DFT results

| formula | symmetry | functional | density of states at the Fermi energy [per eV per atom] |
|---|---|---|---|
| Sc3AuAl3Si2 | P-62m | r2SCAN meta-GGA | 0.55 |
| yttrium nickel rhodium arsenide (Y2NiRh3As4) | P-4m2 | r2SCAN meta-GGA | 0.58 |
| intermetallic FeAl | Cm | r2SCAN meta-GGA | 0.36 |
| intermetallic MgTi4Pt5 | P4/mmm | r2SCAN meta-GGA | 0.49 |
| intermetallic ScZrAu2 | Pm | r2SCAN meta-GGA | 0.64 |
| hafnium indium germanide (Hf4InGe7) | I-4m2 | r2SCAN meta-GGA | 0.24 |
| magnesium rhodium silicide (Mg2RhSi2) | C2/m | r2SCAN meta-GGA | 0.26 |
| CeCr6S8 | R-3 | r2SCAN meta-GGA | 0.20 |
| intermetallic Ni2PtCu | I-4m2 | r2SCAN meta-GGA | 0.79 |
| intermetallic Sr4Rh2CuZn | P-6m2 | r2SCAN+rVV10 | 0.68 |
| bismuth palladium selenide (BiPd2Se3) | P-3m1 | r2SCAN meta-GGA | 0.46 |
| intermetallic CrRh2Pt | I-4m2 | r2SCAN meta-GGA | 1.25 |
| intermetallic Ti6Pd5Pt | Immm | r2SCAN meta-GGA | 0.79 |
| TlMo6S8 | R-3 | r2SCAN meta-GGA | 0.67 |
| intermetallic HfNiAl2 | Cmcm | r2SCAN meta-GGA | 0.34 |
| intermetallic MgRhPdAl | F-43m | r2SCAN meta-GGA | 0.39 |